Computed values

With r²SCAN+rVV10 with HSE06 band edges, we obtain for P-3m1 BaMg2As2(0001) on P63/m PrBr3(10-10) (remark: 4f levels left out) a barrier height for holes going from the film to the substrate of 2.99 eV and a barrier height for electrons going from the substrate to the film of 0.253 eV.
With r²SCAN+rVV10 with HSE06 band edges, we obtain for the cadmium vacancy in Cd₂P₃SbSn₂ (C2) (remark: further charges may be stable) a zero-phonon line for electron capture in charge state -1 of 0.50 eV, a relaxation energy for electron capture in charge state -1 of 0.15 eV, a mean phonon energy of the q → q − 1 electron-capture transition with q = -1 of 21 meV, a Huang–Rhys factor (lower bound) for electron capture in the -1 charge state of 7.1, a configuration-coordinate crossing-point barrier for electron capture by the -1 charge state of 0.22 eV and a vertical emission energy for radiative electron capture by the -1 state of 0.36 eV.
Calculations on non-crystalline (La₂O₃)₀.₄₄₃(Al₂O₃)₀.₂₉₆(ZrO₂)₀.₂₆₁ with r²SCAN+rVV10 (remark: a learned potential made the glass; this method failed its lab check; its conductivities tend to be low) yield an Allen–Feldman thermal conductivity κAF at room temperature of 0.790 W/(m·K) and an α(300 K) of 0.357 mm²/s.
Calculations on Co₃SbTe₂ (Cmcm) with r²SCAN yield a V/N of 18.4 A^3/atom.